Simulation summary

Task: estimate the r²SCAN+U result for Bi2NiGeO6 (R3).
Answer: Ge quadrupolar coupling constant CQ (absolute value) 6.62 MHz and highest ν_NQR(Ge) 1.10 MHz

Q: What does r²SCAN give for BaScPt2Al (I-4m2)?
A: The Sc quadrupolar coupling constant CQ (absolute value) is 17.6 MHz, the highest ν_NQR(Sc) is 3.77 MHz and the EFG tensor eigenvalue Vzz for Al is 0.00 ×10²¹ V/m².

Q: What does r²SCAN+rVV10 give for KCeS2 (R-3m)?
A: The S quadrupolar coupling constant CQ (absolute value) is 0.513 MHz and the highest ν_NQR(S) is 0.256 MHz.

Task: estimate the r²SCAN result for Ta2VMn (P4/mmm).
Answer: V quadrupolar coupling constant CQ (absolute value) 1.82 MHz, highest ν_NQR(V) 0.390 MHz, EFG tensor eigenvalue Vzz for Mn -1.69 ×10²¹ V/m², manganese electric field gradient (EFG) asymmetry parameter 0.00, Mn quadrupolar coupling constant CQ (absolute value) 13.5 MHz and highest ν_NQR(Mn) 4.05 MHz

Task: estimate the r²SCAN+rVV10 result for K3Sc3SnSe8 (R-3m).
Answer: Sc quadrupolar coupling constant CQ (absolute value) 1.45 MHz, highest ν_NQR(Sc) 0.299 MHz, EFG tensor eigenvalue Vzz for Sn -1.78 ×10²¹ V/m² and tin electric field gradient (EFG) asymmetry parameter 0.00

Q: What does r²SCAN give for MgInAlS4 (Imma)?
A: The In quadrupolar coupling constant CQ (absolute value) is 45.4 MHz, the highest ν_NQR(In) is 7.16 MHz, the EFG tensor eigenvalue Vzz for Al is -0.83 ×10²¹ V/m², the aluminum electric field gradient (EFG) asymmetry parameter is 0.87, the Al quadrupolar coupling constant CQ (absolute value) is 2.95 MHz and the highest ν_NQR(Al) is 0.795 MHz.

Q: What does r²SCAN give for Sr2ZrIr4Ge3 (P-4m2)?
A: The Zr quadrupolar coupling constant CQ (absolute value) is 12.9 MHz and the highest ν_NQR(Zr) is 3.86 MHz.

Q: What does r²SCAN give for Hf3Al2N (P4_132)?
A: The Al quadrupolar coupling constant CQ (absolute value) is 5.73 MHz, the highest ν_NQR(Al) is 1.72 MHz, the EFG tensor eigenvalue Vzz for N is -0.07 ×10²¹ V/m², the nitrogen electric field gradient (EFG) asymmetry parameter is 0.00, the N quadrupolar coupling constant CQ (absolute value) is 0.035 MHz and the highest ν_NQR(N) is 0.026 MHz.

Q: What does r²SCAN give for LuCo6Ge6 (P6/mmm)?
A: The Co quadrupolar coupling constant CQ (absolute value) is 20.2 MHz and the highest ν_NQR(Co) is 4.27 MHz.

Q: What does r²SCAN give for Mo2MnB2 (P4/mbm)?
A: The Mn quadrupolar coupling constant CQ (absolute value) is 17.8 MHz, the highest ν_NQR(Mn) is 5.15 MHz, the EFG tensor eigenvalue Vzz for B is -0.21 ×10²¹ V/m², the boron electric field gradient (EFG) asymmetry parameter is 0.22, the B quadrupolar coupling constant CQ (absolute value) is 0.201 MHz and the highest ν_NQR(B) is 0.101 MHz.

Task: estimate the r²SCAN result for CsRb2RuF6 (Pmmn).
Answer: Rb quadrupolar coupling constant CQ (absolute value) 13.7 MHz, highest ν_NQR(Rb) 7.01 MHz, EFG tensor eigenvalue Vzz for Ru -21.3 ×10²¹ V/m², ruthenium electric field gradient (EFG) asymmetry parameter 0.12, Ru quadrupolar coupling constant CQ (absolute value) 236 MHz and highest ν_NQR(Ru) 70.7 MHz

Task: estimate the r²SCAN result for RbScS2 (R-3m).
Answer: Sc quadrupolar coupling constant CQ (absolute value) 3.64 MHz, highest ν_NQR(Sc) 0.780 MHz, EFG tensor eigenvalue Vzz for S -0.55 ×10²¹ V/m², sulfur electric field gradient (EFG) asymmetry parameter 0.00, S quadrupolar coupling constant CQ (absolute value) 0.928 MHz and highest ν_NQR(S) 0.464 MHz

Task: estimate the r²SCAN result for Sr3MgTa2O9 (P-3m1).
Answer: Ta quadrupolar coupling constant CQ (absolute value) 237 MHz and highest ν_NQR(Ta) 50.9 MHz

Q: What does r²SCAN+rVV10 give for Rb2MgPu2S6 (C2/m)?
A: The Mg quadrupolar coupling constant CQ (absolute value) is 1.56 MHz and the highest ν_NQR(Mg) is 0.446 MHz.

Task: estimate the r²SCAN result for K2Cu2US4 (C2/m).
Answer: Cu quadrupolar coupling constant CQ (absolute value) 6.05 MHz and highest ν_NQR(Cu) 3.28 MHz

Task: estimate the r²SCAN result for BaPdGaSn (R3m).
Answer: Pd quadrupolar coupling constant CQ (absolute value) 90.1 MHz, highest ν_NQR(Pd) 27.0 MHz, EFG tensor eigenvalue Vzz for Ga 6.30 ×10²¹ V/m², gallium electric field gradient (EFG) asymmetry parameter 0.00, Ga quadrupolar coupling constant CQ (absolute value) 26.1 MHz and highest ν_NQR(Ga) 13.0 MHz